Cu2CdSiTe2S2 (Fmm2) by r2SCAN → bulk/shear modulus ratio 2.49, longitudinal elastic wave velocity (v$_{l}$) 4.28 km s⁻¹, transverse speed of sound 2.19 km s⁻¹, Debye velocity 2.45 km s⁻¹, Debye temperature θ$_{D}$ 256 K, κ$_{L}$,min 0.59 W m-1 K-1
W$_{2}$MoCo$_{3}$ (No. 25), biaxial ε$_{∥}$ = +2.4%, (010) plane by r2SCAN → longest Mo–neighbour distance in the first coordination sphere 2.988 Å, strain perpendicular to the (010) plane -3.366 %